| formula | space group | system | functional | remark | result |
|---|---|---|---|---|---|
| CsEr₅S₈ | C2/m | - | r2SCAN+rVV10 | - | electron DOS effective mass 0.84 mₑ; conduction-band effective DOS at 300 K 1.9e+19 cm^-3; E_CB2 − E_CB1 0.44 eV; hole eff. mass 1.3 mₑ; effective hole mass for density of states calculations 2.0 mₑ; hole effective density of states (Nv) at 300 K 6.9e+19 cm^-3 |
| GaCr₂Se₄ | Fd3̄m | - | DFT (r2SCAN) | - | asymmetry parameter of the electric field gradient at Se 0.00 |
| Mg₂CdZnS₄ | I4̄2m | 300 K | DFT (r2SCAN) | - | κ_lat 10 W/m·K; lattice thermal conductivity κl in the absence of isotopic disorder 10 W/m·K; κ_lat (grain size 100 nm) 4.6 W/m·K; lattice thermal diffusivity 6.1 mm²/s; volumetric heat capacity at constant volume 1.65 MJ/(m³ K); specific-heat-weighted anharmonic phonon linewidth in percent of frequency 1.2 |
| SrMnSn | P4/nmm | at 300 K | DFT (r2SCAN) | - | lattice thermal conductivity κL in the a direction 4.7 W/m·K; b-axis lattice thermal conductivity 4.7 W/m·K; lattice thermal conductivity along the c axis 2.6 W/m·K |
| Ti5Ta4Nb2 | P-1 | - | DFT (r2SCAN) | - | magnetisation μ0M 0.037 T; DOS spin polarization at EF 3 % |
| Dy₂Se₃ (dysprosium(III) selenide) | Pnma | - | r2SCAN with independent particles and G0W0's gap, at long wavelengths | - | Δn(ω→0) in the IPA 0.074; independent-particle refractive index in the long-wavelength limit 2.76 |
| ScHfTa₂C₄ | P2/m | - | DFT (r2SCAN) | - | absorption cross section per unit volume of a small sphere in water from 400 to 700 nm 12 μm²/μm³; absorption cross section per unit volume of a small sphere in water from 700 to 1350 nm 12 μm²/μm³ |
| Sc₃Zr₂N₄ | R3̄m | - | DFT (r2SCAN) | - | absorption cross section per unit volume of a small sphere in water from 400 to 700 nm 38 μm²/μm³; absorption cross section per unit volume of a small sphere in water from 700 to 1350 nm 5.9 μm²/μm³ |
| Ti2FeRu2Rh3B2 | Pbam | - | DFT (r2SCAN) | - | E_form -0.62 eV/atom |
| CaPt₄Si₂ | P4₂/mnm | - | DFT (r2SCAN) | - | rigidity modulus 56.6 GPa; Young's modulus E 154 GPa; negative ratio of transverse to axial strain 0.36; crystallographic density Dx 12.7 g/cc; K 183 GPa; universal anisotropy index A^U 0.25 |
| RbNTeO₃F₄(010) | P1̄ | outermost layer F, subsurface F and O, from the bulk band edges | DFT (r2SCAN) | - | E_vac − E_VBM 7.54 eV |
| Pd₈BiP₂ | C2/m | - | DFT (r2SCAN) | - | interband ε2 at 3 eV 10; interband ε2 at 5 eV 6.7 |
| TlDySe₂ | R3̄m | interstitial Dy, at the chemical potential limit most favorable to the defect | r2SCAN+rVV10 with HSE06 band edges | - | defect formation energy at mid-gap 3.20 eV |
| TaNiGa(110) | F4̄3m | outermost layer half a layer of TaNiGa, subsurface TaNiGa, from the bulk band edges | DFT (r2SCAN) | - | CBM depth below vacuum 4.02 eV |
| AgGaSO | Pc | P1 ordered phase, 50% dissimilar pairs | B1WC | doubtful: it includes the strain energy of another functional's geometry | energy relative to the I212121 ordering 14.09 meV per atom |
| MnTi4S8 | C2/m | - | DFT (r2SCAN) | - | elastic modulus c11 71.1 GPa; elastic modulus c12 21.4 GPa; elastic modulus c13 20.2 GPa; elastic modulus c22 144 GPa; elastic modulus c23 28.3 GPa; elastic modulus c33 147 GPa |
| WGa2 | R-3m | - | DFT (r2SCAN) | - | crystallographic density Dx 10.84 g/cc; nearest-neighbor distance averaged over all atoms 2.482 Å; a 3.858 Å; unit cell dimension c 23.06 Å; mean distance between the gallium site and the 3 closest atoms 2.417 Å |
| SrAg2GaAl | Imm2 | - | DFT (r2SCAN) | - | Sr 4d contribution to N(EF) in states per eV per Sr atom 0.41; Ag 4d contribution to N(EF) in states per eV per Ag atom 0.055; Ga 4s contribution to N(EF) in states per eV per Ga atom 0.039; Ga 4p contribution to N(EF) in states per eV per Ga atom 0.49; Al 3p contribution to N(EF) in states per eV per Al atom 0.37 |
| Ba2Ga | I4/mcm | - | hybrid DFT (HSE06) | - | calculated band gap 0.00 eV |
| MgCo₂S₄ (magnesium cobalt sulfide) | Fd3̄m | - | DFT (r2SCAN) | - | CBM effective mass 0.80 mₑ |
| ZrNb₂Pt | Ama2 | at a pressure of 6 GPa | DFT (PBEsol) | - | mean atomic volume 17.2 Å³ per atom |
| MgIrGe | P6̄2m | - | DFT (r2SCAN) | - | mean atomic volume 15.9 Å³ per atom |
| TiRe | Pm-3m | (221) surface | DFT (r2SCAN) | - | WF 4.21 eV |
| In0.4375Al0.4375Ga0.125P/GaAs on GaAs(001) | - | - | HSE06+SOC | - | Ev(In₀.₄₃₇₅Al₀.₄₃₇₅Ga₀.₁₂₅P) - Ev(GaAs) -0.721 eV; calculated band gap of In₀.₄₃₇₅Al₀.₄₃₇₅Ga₀.₁₂₅P 2.16 eV; calculated band gap of GaAs 1.30 eV |